* cubic La(110)/pyrochlore Ca₂Nb₂O₇(110): r2SCAN+rVV10 shortest nearest-neighbour distance across the interface 2.14 Å, potential step due to the interface dipole -0.36 eV
* Sc6O5 (C2/m): r2SCAN G 84 GPa, Young's modulus of elasticity 216 GPa
* hexagonal SrSb (P-62m, #189): r2SCAN+rVV10 colour parameter L* 70, a* (CIELAB colour) 0.00, colour coordinate b* -2, CIELAB chroma C* 2
* monoclinic Sn₄GeS₅Se₅ (Cm, #8): r2SCAN+rVV10 formation energy per atom -0.44 eV atom⁻¹
* trigonal CsSb(PO₄)₂ (P-3, #147), missing Cs atom (V_Cs), under the most favorable growth conditions for the defect: r2SCAN with HSE06 band edges (remark: further charges may be stable) ΔEf(q = 0) with the Fermi energy at the VBM 1.60 eV, ΔEf(q = -1) with the Fermi energy at the VBM 3.37 eV
* Mg16Al13 (Cm): r2SCAN formation energy per atom -0.01 eV atom⁻¹
* Ba2Mg2CuP3 (P63/mmc): r2SCAN highest lattice vibrational frequency 369 1/cm, mean vibrational frequency 183 1/cm, TD derived from the average phonon frequency 352 K, width of the largest phonon bandgap 0 1/cm, zero-point vibrational energy (ZPVE) 34.1 meV per atom, cv at 298 K 0.385 J g⁻¹ K⁻¹
* monoclinic LaSe₂ (P2₁/c, #14), Br-on-Se substitution (Br_Se), 4e site at (0.13, 0.74, 0.13), most favorable growth conditions for the defect: r2SCAN+rVV10 with HSE06 band edges (remark: further charges may be stable) ΔEf(q = +1) with the Fermi energy at the VBM 0.29 eV, ΔEf(q = 0) with the Fermi energy at the VBM 0.96 eV